First-principles data

We ran r2SCAN on the 155Gd Mössbauer parameters of ZnGd2O4 (space group No. 12) and found that its mean isomer shift δ with respect to a source in SmPd3 is 0.51 mm/s. We ran r2SCAN on the 155Gd Mössbauer spectrum of GdMoN3 (space group C2/c) and found that its mean isomer shift δ with respect to a source in SmPd3 is 0.54 mm/s.